Computed values

Formula, Symmetry, Case, Functional, Remark, Result, experiment
OsOBr2, Immm, -, TM, -, N(E) within ~0.4 eV of E_F 0.273 states/eV per atom, -
barium magnesium disilicate, C2/c, lithium incorporated on the magnesium sublattice (LiMg), r²SCAN with HSE06 band edges, further charges may be stable, charge-state transition level (0/−1) referenced to the VBM 1.75 eV; charge-state transition level (0/−1) under the CBM 4.51 eV, -
calcium aluminum bromide (CaAl2Br8), C2/m, sodium incorporated on the calcium sublattice (NaCa), "the study of a defect (r²SCAN+rVV10, along one configuration coordinate)", -, full width at half height of the defect luminescence band at room temperature 0.61 eV; Huang-Rhys factor of the defect 50.5, -
wurtzite BeO, P63mc, F on O's site, PBE0, -, charge-state transition level (+1/−1) referenced to the VBM 8.19 eV, -
3R-silver gallium oxide, -, -, r²SCAN+SOC, "The undoped crystal's own electrons and holes change the coefficient by 10 μV/K or more up to 10¹⁸ per cm³ at 900 K, and the second set's often at heavier doping and lower temperature too. Those values hang on the gap, and on giving electrons and holes the same relaxation time. r2SCAN usually makes a gap too narrow. HSE06 gives these bands a gap of 2.01 eV", intrinsic electrical conductivity divided by the relaxation time at 600 K 0.00032 ×10¹⁸ per Ω m s; intrinsic electrical conductivity divided by the relaxation time at 900 K 0.019 ×10¹⁸ per Ω m s, -
Zr3C2O2, R-3m, -, DFT-r2SCAN, -, cell volume per atom 12.4 Å^3/atom, -
indium monosulfide, Pnnm, cadmium incorporated on the indium sublattice (CdIn), "r²SCAN, against HSE06's band edges", -, "donor level below the CBM 1.89 eV; ionization energy of the deepest defect level, measured from the nearer band edge 0.51 eV; depth of the impurity acceptor level above the top of the valence band 0.51 eV", -
intermetallic Y3In3Al, C2/m, -, DFT-r2SCAN, -, net magnetic moment μ 0.00 μB per atom, -
Zr4InC2S, P-6m2, -, DFT-r2SCAN, -, C 2p orbital occupancy per atom 3.3; occupied C 2p band centre relative to E_F -3.33 eV; S 3p orbital occupancy per atom 4.6; occupied S 3p band centre relative to E_F -5.06 eV, -
yttrium palladium arsenide (YPd4As2), P4_2/mnm, -, DFT-r2SCAN, -, bulk elastic modulus 144 GPa, -
sodium uranate(V), R3c, -, r²SCAN+U, -, net magnetic moment μ 0.00 μB per atom, -
HgZnSe2, Pna21, interstitial H, DD-RSH-CAM, -, charge-state transition level (+1/0) referenced to the VBM 1.46 eV; charge-state transition level (+1/0) under the CBM 0.00 eV, -
intermetallic SrLa3Zn4, P4/mmm, -, DFT-r2SCAN, -, Curie–Weiss temperature 34 K, -
Sc3Au3Zn2Sn, Amm2, -, PET-MAD-S 1.6 (machine-learned potential), -, polycrystalline shear modulus in the Voigt-Reuss-Hill approximation 41.60 GPa; isotropic Young's modulus in the Voigt–Reuss–Hill (VRH) scheme 109.3 GPa; ω_max(Γ) of the simulation cell 235.7 1/cm; Hill-averaged Poisson ratio 0.314; longitudinal sound speed in the polycrystalline material 4.007 km/s; polycrystalline transverse sound velocity 2.087 km/s, -
Na2(SH)Br, P21/m, -, DFT-r2SCAN, -, mean Bader atomic volume of sodium 9.7 Å³; mean Bader atomic volume of hydrogen 6.3 Å³; mean Bader atomic volume of sulfur 36.1 Å³; mean Bader atomic volume of bromine 42.1 Å³, -
Zr30GaSn18Si5, R-3m, -, DFT-r2SCAN, -, modulus of rigidity 79 GPa; Young modulus 193 GPa, -
strontium chromium nitride (Sr3CrN3), P6_3/m, -, r²SCAN+SOC, "The undoped crystal's own electrons and holes change the coefficient by 10 μV/K or more up to 10²⁰ per cm³ at 300 K, up to 10²¹ at 600 K and up to 10²¹ at 900 K, and the second set's often at heavier doping and lower temperature too. Those values, of which some even have their sign reversed, hang on the overlap, and on giving electrons and holes the same relaxation time. r2SCAN can close a real gap. HSE06 gives these bands no gap", intrinsic S at room temperature (DOS scattering model) -5 μV K⁻¹; intrinsic S at T = 600 K (DOS scattering model) -9 μV K⁻¹; intrinsic S at T = 900 K (DOS scattering model) -8 μV K⁻¹, -
KSrPS4, Pnma, -, r²SCAN+rVV10, -, ΔH_f -1.37 eV/atom, -
Fr2SnAt2Cl2, I4/mmm, -, r²SCAN+SOC, -, hole-band spin splitting 0.00 meV; coefficient α of the SOC-induced valence-band spin splitting 0.00 eV Å; spin-orbit-induced spin splitting in the conduction band 0.00 meV; conduction band spin splitting parameter α_c 0.00 eV Å, -
Rb4Th2(P2Se6)3, P-1, "selenium vacancy (VSe), 2i site at (0.27, 0.03, 0.98), under the growth conditions most favorable for the defect", r²SCAN+rVV10 with HSE06 band edges, "further charges may be stable; From another starting structure this defect rearranged the whole cell, so a lower form exists, its energies are upper limits, and its levels may be wrong", "formation energy (charge +3, Fermi level at VBM) 0.51 eV; formation energy (charge +2, Fermi level at VBM) 0.17 eV; formation energy (charge +1, Fermi level at VBM) 0.12 eV; formation energy (charge 0, Fermi level at VBM) 0.35 eV", -
zinc scandium chromium oxide (ZnScCrO4), Imma, -, r²SCAN+U, -, O 2p orbital occupancy per atom 5.1; centre of gravity of the occupied O 2p states with respect to the top of the valence band -3.19 eV, -
thallium cadmium manganese chloride (TlCdMnCl5), C2/c, -, r²SCAN+U+rVV10, -, hole eff. mass (10° from bc-plane normal) 1.4 mₑ; hole effective mass at 10 degrees from the crystallographic c direction 12 mₑ; b-axis hole effective mass 24 mₑ, -
RhSbS(100) slab, P2_13, "SbS-terminated, with Rh beneath", DFT-r2SCAN, -, position of filled surface states above the valence band edge 0.35 eV; bulk CBM minus lowest unoccupied surface-state energy 0.28 eV; directionally averaged tensile surface stress 0.0 N/m, -
TaGeSb, P4/nmm, -, vdW-DF-cx, -, ΔH_f -0.24 eV/atom, -
ilmenite-type lithium tantalate, -, -, DFT-r2SCAN, -, low-frequency dielectric constant 19.3, "LiTaO3 (trigonal, R3c): static permittivity 43 (single crystal)"
C16H8N2, P-1, pressure: 1 GPa, DD-PBE0, -, calculated energy band gap 2.90 eV, -
orthorhombic strontium hydride, -, -, DFT (LDA), -, ΔH_f -0.71 eV/atom, formation enthalpy -42.3 kcal/mol (distorted PbCl2 type)
intermetallic Y2ZnAl, Amm2, -, DFT (LDA), -, N(E) within ~0.2 eV of E_F 1.125 states/eV per atom; Fermi-surface average of v_F 2.380 10⁵ m/s, -
Si5Ge6C, Pm, -, rMS-RPBEl, -, N(E) within ~0.4 eV of E_F 0.058 states/eV per atom, -
HgGa2S2Se2, C2, -, DFT-HSE06, -, calculated lowest direct bandgap 2.155 eV, -
"interface of β-(AlxGa1−x)2O3 (x = 0.75) with β-(AlxGa1−x)2O3 (x = 0.375), strained to β-Al1.5Ga0.5O3 (010)", -, -, a dielectric-dependent hybrid+SOC, -, conduction band offset E_c(β-Al0.75Ga1.25O3) − E_c(β-Al1.5Ga0.5O3) -0.759 eV; calculated band gap E_g of β-Al1.5Ga0.5O3 7.064 eV; calculated band gap E_g of β-Al0.75Ga1.25O3 6.154 eV, -
AgAlSeS, Cc, fluorine incorporated on the sulfur sublattice (FS), r²SCAN with HSE06 band edges, -, "zero-phonon transition energy for hole capture by the q = -1 defect 1.43 eV; d_FC (hole capture, initial charge state -1) 0.47 eV; average phonon energy for hole capture in charge state -1 25 meV; lower bound to the Huang-Rhys S factor for hole capture at a centre in charge state -1 19.3; classical barrier ΔE_b for non-radiative hole capture in the -1 charge state 0.48 eV; PL band maximum ħω_max for radiative capture of a VBM hole in charge state -1 0.95 eV", -